1. orthorhombic CaRu<sub>2</sub>O<sub>6</sub> (Pnma): r2SCAN meta-GGA volume of the conventional unit cell 417.2 Å³, number of formula units Z 4
2. orthorhombic CaYPt<sub>2</sub> (Cmcm): r2SCAN meta-GGA cell volume 362.2 Å³, number of atoms in the cell 16
3. trigonal CoPt<sub>2</sub>Si<sub>6</sub> (P-3m1): SCAN volume of the unit cell 130.5 Å³, number of atoms in the cell 9, volume per atom 14.50 Å³
4. monoclinic Ca<sub>6</sub>Ag<sub>2</sub>Sn<sub>7</sub> (C2/m): r2SCAN meta-GGA volume of the unit cell 840.9 Å³, number of formula units Z 2
5. HfTi2GeC4 (P3m1): DFT-LDA conventional cell volume (8 atoms) 104.0 Å³
6. tetragonal Pd<sub>5</sub>Cu (P4/mmm): EAM (force field) volume of the unit cell (6 atoms) 85.93 Å³, volume per atom 14.32 Å³
7. orthorhombic Ti<sub>3</sub>Pt<sub>5</sub> (Ibam): DFT (PBE) volume of the conventional unit cell (32 atoms) 501.1 Å³
8. trigonal Sr<sub>2</sub>CaMg<sub>6</sub>Sb<sub>6</sub> (P-31m): vdW-DF2 volume of the unit cell 476.0 Å³, number of formula units Z 1